Computed values

r2SCAN gives Ir₂SrO₆ (P3̄1m) a Sr-site V_zz of -4.29 ×10²¹ V/m², a quadrupole asymmetry parameter for strontium of 0.05, a modulus of the strontium nuclear quadrupole coupling e²Qq/h of 31.6 MHz, a highest Sr NQR frequency of 5.27 MHz, an O-site V_zz of 6.62 ×10²¹ V/m² and a quadrupole asymmetry parameter for oxygen of 0.73.
r2SCAN+U predicts that CsRb2MoF6 (P21/c) has a Cs-site V_zz of -8.04 ×10²¹ V/m², a quadrupole asymmetry parameter for cesium of 0.40, a modulus of the cesium nuclear quadrupole coupling e²Qq/h of 0.667 MHz, a highest Cs NQR frequency of 0.140 MHz, a Rb-site V_zz of 3.47 ×10²¹ V/m² and a quadrupole asymmetry parameter for rubidium of 0.94.
r2SCAN gives Pd₆Si₂B (P6̄2m) a Si-site V_zz of 2.76 ×10²¹ V/m², a quadrupole asymmetry parameter for silicon of 0.00, a B-site V_zz of -0.40 ×10²¹ V/m², a quadrupole asymmetry parameter for boron of 0.00, a modulus of the boron nuclear quadrupole coupling e²Qq/h of 0.397 MHz and a highest B NQR frequency of 0.198 MHz.
r2SCAN+rVV10 predicts that NaC₁₀NF₁₄ (P1̄) has a Na-site V_zz of 1.22 ×10²¹ V/m², a quadrupole asymmetry parameter for sodium of 0.15, a modulus of the sodium nuclear quadrupole coupling e²Qq/h of 3.07 MHz, a highest Na NQR frequency of 1.54 MHz, a N-site V_zz of -10.8 ×10²¹ V/m² and a quadrupole asymmetry parameter for nitrogen of 0.95.
r2SCAN+rVV10 gives Bi2OSe2 (P4/nmm) an O-site V_zz of -1.92 ×10²¹ V/m², a quadrupole asymmetry parameter for oxygen of 0.00, a modulus of the oxygen nuclear quadrupole coupling e²Qq/h of 1.19 MHz and a highest O NQR frequency of 0.357 MHz.
r2SCAN predicts that SnPdPt₂ (P4/mmm) has a Pd-site V_zz of -8.21 ×10²¹ V/m², a quadrupole asymmetry parameter for palladium of 0.00, a modulus of the palladium nuclear quadrupole coupling e²Qq/h of 131 MHz, a highest Pd NQR frequency of 39.3 MHz, a Sn-site V_zz of -0.30 ×10²¹ V/m² and a quadrupole asymmetry parameter for tin of 0.00.
r2SCAN predicts that PdNiCaP₂ (I4̄m2) has a Ca-site V_zz of -0.55 ×10²¹ V/m², a quadrupole asymmetry parameter for calcium of 0.00, a modulus of the calcium nuclear quadrupole coupling e²Qq/h of 0.546 MHz, a highest Ca NQR frequency of 0.117 MHz, a Ni-site V_zz of 0.87 ×10²¹ V/m² and a quadrupole asymmetry parameter for nickel of 0.00.
r2SCAN gives Pd3SnSb (Cm) a Sn-site V_zz of 29.4 ×10²¹ V/m², a quadrupole asymmetry parameter for tin of 0.15, a Sb-site V_zz of 9.81 ×10²¹ V/m², a quadrupole asymmetry parameter for antimony of 0.24, a modulus of the antimony nuclear quadrupole coupling e²Qq/h of 129 MHz and a highest Sb NQR frequency of 38.2 MHz.
r2SCAN+rVV10 predicts that Sr₃Tl₂Cl₈ (C2/m) has a Tl-site V_zz of -2.65 ×10²¹ V/m² and a quadrupole asymmetry parameter for thallium of 0.68.
r2SCAN predicts that CuBaGe₂ (R3̄m) has a Ba-site V_zz of -2.98 ×10²¹ V/m², a quadrupole asymmetry parameter for barium of 0.00, a modulus of the barium nuclear quadrupole coupling e²Qq/h of 17.0 MHz, a highest Ba NQR frequency of 8.50 MHz, a Cu-site V_zz of -1.59 ×10²¹ V/m² and a quadrupole asymmetry parameter for copper of 0.00.
r2SCAN+rVV10 predicts that Sn₃AsTe₂ (C2/c) has an As-site V_zz of -2.47 ×10²¹ V/m², a quadrupole asymmetry parameter for arsenic of 0.94, a modulus of the arsenic nuclear quadrupole coupling e²Qq/h of 18.6 MHz, a highest As NQR frequency of 10.6 MHz, a Te-site V_zz of -7.17 ×10²¹ V/m² and a quadrupole asymmetry parameter for tellurium of 0.55.
r2SCAN+rVV10 gives PmLaTl₂S₄ (P2/m) a La-site V_zz of 5.25 ×10²¹ V/m², a quadrupole asymmetry parameter for lanthanum of 0.16, a modulus of the lanthanum nuclear quadrupole coupling e²Qq/h of 26.2 MHz and a highest La NQR frequency of 5.59 MHz.